| Crystal | Space group | Case | Functional | Theoretical band-gap energy [eV] |
|---|---|---|---|---|
| orthorhombic ordered Rb0.5Na0.5AuSe0.5S0.5 | Amm2 | - | HSE | 2.44 |
| rhombohedral AlB6BiO18Sr6 | R-3 | - | GW (G0W0 from r2SCAN) | 6.75 |
| orthorhombic PbSe3Sn2 | Immm | +2.25% biaxial strain parallel to (001), zero out-of-plane strain | optPBE-vdW | 0.00 |
| rhombohedral Na3Np3S8Sn | R-3m | - | HSE | 0.00 |
| SrPdP | P-6m2 | - | HSE | 0.00 |
| orthorhombic CrN3Th2 | Immm | - | GGA-PBEsol | 0.00 |
| TaNbMoAu | F-43m | - | HSE | 0.00 |
| C14H8ClCrHgNO3 | P21 | - | r2SCAN+rVV10 | 2.49 |
| monoclinic C8H18Si2 | P21/c | - | HSE | 6.28 |
| orthorhombic CuTe3ThTl | Pnma | - | HSE | 1.31 |
| monoclinic C4H6Cl2CuN2O2 | Pc | - | r2SCAN+rVV10 | 1.52 |
| triclinic Bi2O21S6 | P-1 | - | HSE | 6.02 |